Simulation summary

coesite (silica), +1% (100) biaxial strain by r²SCAN => longest distance from Si to its first shell of neighbours 1.628 Å, strain normal to the (100) plane -0.478 %
Ti2NbVSi4 in No. 47, -1.5% (010) biaxial strain by r²SCAN => longest distance from Si to its first shell of neighbours 2.925 Å, strain normal to the (010) plane 1.511 %